Calculated properties

Al3AgNi (space group Cm, monoclinic), keeping the NiAgIr3 lattice; rev-vdW-DF2; density of states within about 0.2 eV of the Fermi level: 0.396 states/eV per atom
SnKTe2 (space group I4/mcm, tetragonal); DFT-r2SCAN; density of states within about 0.2 eV of the Fermi level: 0.290 states/eV per atom
RhRu5 (space group P-6m2, hexagonal), (11-20) surface plane, 8.1 Å thick film; optB88-vdW; density of states within about 0.2 eV of the Fermi level: 1.493 states/eV per atom
AuTa4C2Sb (space group P-6m2, hexagonal); DFT-r2SCAN; density of states within about 0.2 eV of the Fermi level: 0.286 states/eV per atom
VAlNaO4 (space group I-4, tetragonal); PBEsol+SOC; density of states within about 0.2 eV of the Fermi level: 0.543 states/eV per atom; largest spin moment on one atom: 0.905 μB; largest orbital moment on one atom, in size: 0.008 μB
MnY6As2 (space group P-62m, hexagonal), (10-10) surface plane, 13.5 Å thick film; DFT-r2SCAN; density of states within about 0.2 eV of the Fermi level: 0.543 states/eV per atom; spin polarisation near the Fermi level: 11.69 %; largest spin moment on one atom: 3.818 μB
Sc2Ti3N4 (space group P-3m1), on the lattice of Sc2Hf3N4; optB88-vdW (remark: doubtful); density of states within about 0.2 eV of the Fermi level: 0.548 states/eV per atom
InGa2N2As (space group P3m1), +3.6% biaxial strain in the (10-10) plane, other dimensions held; DFT-r2SCAN; density of states within about 0.2 eV of the Fermi level: 0.105 states/eV per atom; energy relative to the unstrained cell: 32.77 meV/atom; mean in-plane stress, positive in tension: 8.072 GPa
Hf2TaAu (space group P4/mmm); optB88-vdW; density of states within about 0.2 eV of the Fermi level: 0.873 states/eV per atom; mean Fermi velocity: 3.971 10⁵ m/s
PbPd2Sc2 (space group P4/mbm, tetragonal), biaxially strained by -1.5% in the (110) plane; DFT-r2SCAN (remark: doubtful); density of states within about 0.2 eV of the Fermi level: 0.432 states/eV per atom
MoTi7 (space group P4/mmm, tetragonal); DFT-r2SCAN; density of states within about 0.2 eV of the Fermi level: 1.850 states/eV per atom
B1 InP; GAM; density of states within about 0.2 eV of the Fermi level: 0.583 states/eV per atom; mean Fermi velocity: 6.028 10⁵ m/s; Drude plasma energy (mean over directions): 5.697 eV; resistivity times mean free path, ρλ (mean over directions): 10.96 10⁻¹⁶ Ω m²